Calculated properties

DFT (r2SCAN) predicts that ZrTa2Rh9 in P-3m1 has a conventional cell volume of 175.9 Å³ and a number of formula units Z of 1.
vdW-DF2 predicts that RbTlHg2Sb2 in P-3m1 has a volume of the conventional unit cell of 238.2 Å³ and a number of atoms in the cell of 6.
PET-OMat-S (machine-learned potential) predicts that CaMg2Bi2 in P-3m1 has a volume of the unit cell (Z = 1) of 154.3 Å³.
DFT (r2SCAN) gives Ba5Au3 in I4/mcm a volume of the unit cell (Z = 4) of 1227 Å³ and a volume per atom of 38.33 Å³.
revPBE0 gives Ag2ZnSiSTe3 in Cm a unit cell volume of 450.4 Å³ and a number of formula units Z of 2.
DFT (LDA) gives LaIrGa3 in Fmm2 a unit-cell volume (20 atoms) of 381.2 Å³ and a volume per atom of 19.06 Å³.
DFT (r2SCAN) gives Fe2ZnAl5 in Pnnm a volume of the unit cell (Z = 2) of 248.0 Å³.
r2SCAN+rVV10 gives AgTe3 in Im-3m a unit cell volume of 224.2 Å³, a number of atoms in the cell of 8 and a volume per atom of 28.02 Å³.
DFT-PBE predicts that MgZnSn2O6 in R3 has a unit-cell volume (hexagonal axes, 30 atoms) of 354.6 Å³.
MS2 predicts that L10 MnNi in P4/mmm has a unit cell volume (2 atoms) of 24.24 Å³.
optB88-vdW gives NiCu2 in I4/mmm a unit cell volume (Z = 2) of 68.88 Å³.
r2SCAN+rVV10 predicts that CoC2N2S2 in C2/m has a volume of the conventional unit cell (14 atoms) of 208.6 Å³ and a volume per atom of 14.90 Å³.
DFT-PBEsol gives CdPbSeTe in P3m1 a volume of the unit cell of 145.6 Å³ and a number of formula units Z of 1.
SevenNet-l3i5 (machine-learned potential) gives BaPdGe3 in Fmm2 a unit cell volume (Z = 4) of 450.9 Å³.
r2SCAN+rVV10 gives RbTl2SbF6 in P1 a conventional cell volume of 195.1 Å³, a number of formula units Z of 1 and a volume per atom of 19.51 Å³.
DFT (LDA) predicts that hcp Sc in P6_3/mmc has a volume of the conventional unit cell of 45.03 Å³ and a number of atoms in the cell of 2.
DFT (r2SCAN) predicts that alpha-Nb2C in Pnma has a volume of the unit cell (12 atoms) of 168.9 Å³.
r2SCAN+rVV10 predicts that CuAl2SiTe6 in C2 has a cell volume of 4869 Å³ and a number of formula units Z of 16.
DFT-PBE gives InAlO3 in R-3c a volume of the unit cell (hexagonal axes) of 308.4 Å³ and a number of formula units Z of 6.
PET-OMat-S (machine-learned potential) gives MgCdZnSe3 in Cm a conventional cell volume (Z = 2) of 321.7 Å³.
SevenNet-l3i5 (machine-learned potential) gives Sb4Te3 in R-3m a unit-cell volume (hexagonal axes) of 696.5 Å³, a number of atoms in the cell of 21 and a volume per atom of 33.17 Å³.
vdW-DF3-opt2 gives TiNbTe4 in P2/m a cell volume V of 157.3 Å³ and a number of formula units Z of 1.
DFT-PBEsol predicts that PbBi2O6 in P-31m has a cell volume (Z = 1) of 143.4 Å³.
hybrid DFT (HSE06) gives wurtzite CdS in P6_3mc a volume of the unit cell (4 atoms) of 102.2 Å³ and a volume per atom of 25.55 Å³.
hybrid DFT (HSE06) gives Dy3CrS6 in Pnnm a unit-cell volume of 793.2 Å³ and a number of atoms in the cell of 40.
DFT (r2SCAN) gives Y4GaN3 in P6_3/mmc a unit cell volume of 275.0 Å³ and a number of atoms in the cell of 16.
hybrid DFT (HSE06) gives Pt4NiPd3Au4Ga4 in I4mm a volume of the unit cell of 483.1 Å³ and a number of formula units Z of 2.
DFT-PBEsol gives In2Al2N3As in Cmm2 a cell volume (Z = 2) of 245.5 Å³.
DFT (r2SCAN) predicts that TaNi14Si in P4/mmm has a cell volume of 174.4 Å³ and a number of formula units Z of 1.
r2SCAN+D3 gives Co2Al5 in P6_3/mmc a unit cell volume of 371.6 Å³ and a number of formula units Z of 4.
Stillinger-Weber (force field) gives tiemannite (HgSe) a unit cell volume (8 atoms) of 225.2 Å³.
DFT (r2SCAN) predicts that SrNdAlGeO6 in P4_2/m has a volume of the unit cell (20 atoms) of 216.2 Å³ and a volume per atom of 10.81 Å³.